First-principles data

Crystal	Space group	Functional	Result
rhombohedral RbLaO₂	R3̄m, #166	PET-OMAD-S (machine-learned potential)	cell volume (hexagonal axes, 12 atoms) 230.5 Å³
cubic Ti₃VNi₂	Fd3̄m, #227	DFT (PBE)	cell volume (Z = 16) 1379 Å³
trigonal Mg₂AsCl	P3m1, #156	PBE+D3(BJ)	cell volume 91.37 Å³; number of atoms in the cell 4
orthorhombic Sc₃Pt₂Al	Immm, #71	r2SCAN+SOC	cell volume 226.4 Å³; number of formula units Z 2; volume per atom 18.87 Å³